Computed values

Within r²SCAN, La3CmO4Cl4 in No. 25 is found to have a total magnetic moment of 0.00 μB per formula unit.